A Si_Hf-Liᵢ pair in monoclinic HfO₂ in #14 was studied in HSE06, where its pair binding energy (isolated defects minus complex) for (Si_Hf–Liᵢ)• from Si_Hf× + Liᵢ• equals 1.09 eV.